{"formula": "KSnH", "sg": "P2₁/m", "xc": "r2SCAN+rVV10", "hole mass (at 7° from the normal to the ab plane) [m_e]": 0.25, "hole mass (along b) [m_e]": 1.5, "hole mass (at 7° from a) [m_e]": 6.9}